{"compound": "Ni1.5Mn1.5V2O8", "space_group": "Cmce", "system": "random alloy", "method": "r2SCAN+U", "average magnitude of the local Mn spin moment (atomic spheres) [Bohr magnetons]": 4.10, "average magnitude of the local Ni spin moment (atomic spheres) [Bohr magnetons]": 1.69}
{"compound": "LuV0.25Fe0.75O3", "space_group": "#62", "system": "random solid solution", "method": "r2SCAN+U", "average magnitude of the local Fe spin moment (atomic spheres) [Bohr magnetons]": 3.93, "average magnitude of the local V spin moment (atomic spheres) [Bohr magnetons]": 1.43}
{"compound": "Ni3Ge0.75Ga0.25", "space_group": "#221", "system": "random solid solution", "method": "r2SCAN meta-GGA", "average magnitude of the local Ni spin moment (atomic spheres) [Bohr magnetons]": 0.17}
{"compound": "Sr0.375Ba0.625Gd2O4", "space_group": "Pnma", "system": "random alloy", "method": "r2SCAN meta-GGA", "average magnitude of the local Gd spin moment (atomic spheres) [Bohr magnetons]": 6.84}
{"compound": "Mo0.75Nb0.25Se2", "space_group": "#160", "system": "random solid solution", "method": "r2SCAN+rVV10", "average magnitude of the local Mo spin moment (atomic spheres) [Bohr magnetons]": 0.05, "average magnitude of the local Nb spin moment (atomic spheres) [Bohr magnetons]": 0.12}
{"compound": "Co0.5Cr0.5Si", "space_group": "#198", "system": "random solid solution", "method": "r2SCAN meta-GGA", "average magnitude of the local Cr spin moment (atomic spheres) [Bohr magnetons]": 1.29, "average magnitude of the local Co spin moment (atomic spheres) [Bohr magnetons]": 0.49}